DFT results

Calculations on MoNiPt₁₄ (space group P4/mmm) with r²SCAN yield a convex hull distance ΔE_hull of 21 meV per atom, a cohesive energy (E_coh) of 5.73 eV atom⁻¹, a density of states at the Fermi level of 1.14 per eV per atom, a bare Sommerfeld coefficient of 42.9 mJ/(mol K²), a ρ_calc of 19.92 g/cm3 and a formation energy E_f calculated with spin–orbit coupling (SOC) of -0.107 eV atom⁻¹.